Simulation summary

| crystal | space group | functional | remark | result |
|---|---|---|---|---|
| glassy silicon aluminum oxynitride (Si0.57Al0.43O1.53N0.17) | - | r2SCAN+rVV10 | a learned potential made the glass | mean Born charge (Al) 2.74 e; mean Born charge (N) -2.02 e; mean Born charge (O) -1.73 e; mean Born charge (Si) 3.20 e |
| YPt3B | P4mm | r2SCAN | - | width of hyperbolic range 0.00 eV; mean interband ε2 from 800 to 2500 nm 28 |